DFT results

Within DFT-r2SCAN, the (110) surface of Co19Si8B4 [C2] (remark: on the Co side of (110), next to Co) is found to have a dissociation barrier of adsorbed H2O (r2SCAN) of 0.58 eV, a TS energy for H2O bond scission calculated with the r2SCAN meta-GGA of -0.05 eV and a r2SCAN dissociative adsorption energy of H2O (adjacent fragments) of -1.36 eV.